{"compound": "Hf8Nb24C31F", "space_group": "Pm-3m", "system": "no spin", "method": "DFT-r2SCAN", "computed VBM–CBM gap [eV]": 0.00}
{"compound": "a-Sm0.6Al0.4O1.5 deposited on 4H-SiC", "method": "r2SCAN with hybrid band edges", "remark": "a learned potential made the glass; this method failed a lab check: barrier for electrons; 4f levels left out", "conduction band lineup (Sm0.6Al0.4O1.5 measured from 4H-SiC) [eV]": 0.551}
{"compound": "Zr4Al2S", "space_group": "C2/m", "method": "DFT-r2SCAN", "imaginary part of the dielectric constant due to interband transitions at 3 eV": 13, "imaginary part of the dielectric constant due to interband transitions at 5 eV": 8.0}
{"compound": "MgCd3Te4", "space_group": "Amm2", "method": "r2SCAN+rVV10 and r2SCAN", "longitudinal e_max [C m⁻²]": 0.13, "maximum longitudinal piezoelectric strain constant [pC/N]": 3.4, "largest shear piezoelectric modulus d [pC/N]": 5.9, "hydrostatic piezoelectric strain coefficient (magnitude) [pC/N]": 0.1, "largest longitudinal piezoelectric voltage constant [mV m/N]": 40.1, "highest electromechanical coupling constant K² (thickness mode) [%]": 0.3}